Simulation summary

We ran LDA on Sb2Ge2Se5 in P-3m1 and found that its cell volume V is 212.3 Å³ and its number of formula units Z is 1. We ran rev-vdW-DF2 on Zr3Te4S2 in C2/m and found that its cell volume V is 508.5 Å³ and its number of formula units Z is 2. We ran PBE+D3(BJ) on hexagonal MoWS₂Se₂ in P-6m2, No. 187 and found that its cell volume V (6 atoms) is 111.2 Å³. When Y2CoTi2N5 in C2/m is calculated with r2SCAN, the cell volume V (60 atoms) is 674.4 Å³ and the volume per atom is 11.24 Å³. When TiAgAl2 in P4/mmm is calculated with PW91, the cell volume V is 65.59 Å³ and the number of atoms in the cell is 4. When Ta2CN in P4/mmm is calculated with r2SCAN, the cell volume V is 43.44 Å³ and the number of atoms in the cell is 4. We ran MACE-MPA-0 (machine-learned potential) on LiI in Fm-3m and found that its cell volume V (8 atoms) is 221.6 Å³. We ran PBEsol on cubic SnSi₃Ge₄ in P-43m, No. 215 and found that its cell volume V (8 atoms) is 183.0 Å³.